Computed values

compound & symmetry & method & result \\
\hline
ZrGeO4 & I41/amd & r²SCAN & unit cell volume (Z = 4) 282.7 Å³; volume per atom 11.78 Å³ \\
monoclinic SbAsO4 & P2_1/m & r2SCAN+rVV10 & unit cell volume 175.2 Å³; number of formula units Z 2; volume per atom 14.60 Å³ \\
monoclinic C4H4FN3O & P2_1/c & MACE-MPA-0+D3(BJ) (machine-learned potential) & conventional cell volume 522.5 Å³; number of atoms in the cell 52 \\
rhombohedral Cd4ZnTe5 & R3m & r2SCANh+SOC & unit cell volume (hexagonal axes, 30 atoms) 1012 Å³; volume per atom 33.73 Å³ \\
tetragonal Sc2ZnC2 & I4/mmm & r²SCAN & volume of the unit cell (Z = 2) 137.8 Å³; volume per atom 13.78 Å³ \\
NbWS4 & P2/m & GFN1-xTB (tight binding) & cell volume V (Z = 1) 97.90 Å³; volume per atom 16.32 Å³ \\
Cu2CdSnS3Se & Cc & r²SCAN & unit cell volume (Z = 4) 709.3 Å³; volume per atom 22.16 Å³ \\
BaAlSiH & P3m1 & r²SCAN & unit cell volume 84.88 Å³; number of formula units Z 1 \\